DFT results

r2SCAN shifted to the HSE06 gap gives CaLa2RhO6 in P21/c, monoclinic a RI (long-wavelength limit) of 2.36, an electronic dielectric constant of 5.56, a refractive index at 589 nm of 1.94, a birefringence in the long-wavelength limit of 0.125, a birefringence at a wavelength of 589 nm of 0.573 and an E_onset (direct absorption, α = 1/μm) of 1.75 eV. r2SCAN+rVV10 gives In2NpCl4F2 in C2/m, monoclinic a calculated band gap of 1.60 eV. r2SCAN+U predicts that Mg3FeO4 in C2/m, monoclinic has a mean atomic volume of 9.6 Å^3/atom. r²SCAN gives LaCo2Ge in P63/mmc, hexagonal a magnetization of 0.43 T and a spin polarization at E_F of -53 %. r2SCAN + SOC gives holes in β-ZrSi in Cmcm (remark: The undoped crystal's own electrons and holes change the coefficient by 10 μV/K or more up to 10²¹ per cm³ at 300 K, up to 10²¹ at 600 K and up to 10²¹ at 900 K, and the second set's often at heavier doping and lower temperature too. Those values, of which some even have their sign reversed, hang on the overlap, and on giving electrons and holes the same relaxation time. HSE06 gives these bands no gap) an absolute Seebeck coefficient S(T = 900 K) at doping level N = 1e+18 cm⁻³ of -32 μV/K, an absolute Seebeck coefficient S(T = 900 K) at doping level N = 1e+19 cm⁻³ of -32 μV/K, an absolute Seebeck coefficient S(T = 900 K) at doping level N = 1e+20 cm⁻³ of -32 μV/K and an absolute Seebeck coefficient S(T = 900 K) at doping level N = 1e+21 cm⁻³ of -30 μV/K. LDA predicts that SrAt2 in P-3m1 has a m_e* of 0.21 m₀. r2SCAN+U gives Mg2MnWO6 in R3, rhombohedral a largest phonon frequency in the Brillouin zone of 807 cm⁻¹, a highest LO phonon frequency at Γ of 805 cm⁻¹, an average phonon frequency ⟨ω⟩ of 376 cm⁻¹, a Debye temperature θ_D from the average phonon frequency of 721 K and an E_ZPE of 69.9 meV atom⁻¹. PBEsol gives B19 TiPt in Pmma (remark: without LO-TO splitting) a highest phonon wavenumber at q = 0 (without LO–TO splitting) of 258 cm⁻¹. HSE06 gives Ba4Cr2US9 in P321, trigonal a calculated minimum direct band gap of 2.16 eV. r²SCAN predicts that BaNdGaO4 in P212121, orthorhombic has a maximum longitudinal piezoelectric stress coefficient of 0.04 C m⁻², a piezoelectric coefficient d_33 maximized over crystal orientation of 0.6 pC/N, a maximum shear piezoelectric response d_shear of 3.1 pC/N, a magnitude of the hydrostatic piezoelectric coefficient d_h of 0.0 pC/N, a maximum longitudinal piezoelectric voltage coefficient g_33* of 3.5 mV m/N and a largest electromechanical coupling k_t² of 0.0 %. r2SCAN with HSE06's shift gives amorphous Al65B35 oxynitride with 39% N (remark: a learned potential made the glass) a calculated Tauc bandgap E_g of 5.13 eV and a refractive index at 633 nm of 1.774. r2SCAN+rVV10 gives Mn3SbTe3 in P63/m a nearest-neighbour bond length d(Mn–Te) of 2.70 Å and a nearest-neighbour bond length d(Mn–Sb) of 2.90 Å. r²SCAN gives EuZn2As2 in P-3m1 an elastic shear modulus of 37.8 GPa, an elastic modulus (E) of 94.5 GPa, a Poisson's coefficient ν of 0.25, a calculated density of 6.64 g/cm³, a B of 62.8 GPa and a universal elastic anisotropy index of 0.36. r2SCAN+U predicts that Rb2HgPu3O12 in P-1, triclinic has a net spin magnetisation including spin-orbit coupling of 1.88 μB per formula unit. r²SCAN gives KCa4(BO3)3 in Ama2, orthorhombic a max. EO coefficient r_ij of 1.15 pm/V, a largest EO figure of merit n³r of 6.04 pm/V and a max. EO figure of merit n³r/ε_r (ε_r parallel to the field) of 0.56 pm/V. r²SCAN predicts that NbAl in Fd-3m, cubic (lattice fixed to that of WAl) (remark: doubtful) has a ⟨v_F⟩ of 4.533 10⁵ m/s. r²SCAN predicts that a (100) slab of Mn3Au11 in C2/m, monoclinic (2 Au termination above 2 Au and MnAu) has a sphere-integrated magnetic moment of the topmost manganese atoms of 4.38 μ_B. r²SCAN gives Cs3OsO5 in Cmcm, orthorhombic a magnetic moment per atom of 0.00 Bohr magnetons per atom. r2SCAN+U predicts that FeNb3(PO4)6 in R3, rhombohedral has an energy above the hull (EAH) of 0.0 meV atom⁻¹ and a calculated density of 3.13 g/cm³. r²SCAN predicts that GaCr3TiSe8 in R3m, rhombohedral (temperature: 600 K) has a lattice thermal conductivity κ_L of 4.0 W/m·K, a lattice thermal conductivity κ_pure of isotopically pure material of 4.0 W/m·K, a κ_L at 100 nm grain size of 2.3 W/m·K, a lattice heat diffusivity of 2.1 mm²/s, a heat capacity at constant volume (C_v) of 1.86 MJ/(m³ K) and an anharmonic phonon line width in % of frequency (heat-capacity-weighted average) of 1.6. r²SCAN predicts that Rh5Sn in Cmmm, orthorhombic has a bare conduction-electron plasma energy E_p of 4.55 eV, a localised surface plasmon Q factor (−ε_1/ε_2) for 633 nm light of 0.59, a solar absorptance of an opaque sample of 27 %, a fraction of daylight transmitted by a 10-nm-thick film of 15 % and an average interband ε₂ between 800 and 2500 nm of 78. HSE06 predicts that NbSn2S5Se in P3m1, trigonal (uniaxial ε_[11-20] = -2.25%, ε_⊥ = 0) has a calculated band gap of 0.00 eV. HSE06 predicts that Ba2TeSe in R3m has a calculated band gap of 2.68 eV. r²SCAN predicts that YZnAl in C2/m, monoclinic has an on-site magnetic moment m_Y of 0.11 μ_B. PBEsol predicts that WB in Cmcm has a calculated density of 15.60 g/cm³, an E_hull (compound itself excluded from the hull) of 81 meV atom⁻¹ and an electronic density of states at the Fermi level N(E_F) of 0.42 per eV per atom. In the lab, WB (tetragonal, I41/amd) shows a density of 15.5 g/cm³. r²SCAN gives the (111) surface of Ba2Sn in Fm-3m a surface formation energy of 0.33 J/m2. HSE06 predicts that a nearest-neighbor Ga_i–Mg_Ga pair in α-GaN (remark: Mg_Ga–Ga_i(+2) has rearranged away from the named sites) has a binding energy of the complex (positive means attraction) for (Mg_Ga–Ga_i)^2+ formed from Mg_Ga^- + Ga_i^3+ of 3.97 eV. HSE06 gives VPtGa in P63/mmc (remark: not the ground state; doubtful) a formation energy of -0.56 eV/atom. r²SCAN gives Ca3As2P in P-62m a formation energy of -1.29 eV/atom. r²SCAN gives Ti6IrPd in I4/mmm, tetragonal an imaginary part of the interband dielectric function at 3 eV of 18 and an imaginary part of the interband dielectric function at 5 eV of 9.7. r²SCAN gives GdTbCu2O2Te2 in P4mm, tetragonal a mean atomic volume of 18.8 Å^3/atom. r2SCAN-L gives TiCuGa2 in P4/mmm, tetragonal a formation energy of -0.36 eV/atom.